DFT results

compound  symmetry  method  superconducting Tc for a Coulomb pseudopotential of 0.10 [K]  superconducting Tc for a Coulomb pseudopotential of 0.16 [K]
Nb7P4  C2/m  DFT (PBEsol)  3.6  1.3
Sc4Bi3Se  Cmmm  PBEsol+SOC  0.00  0.00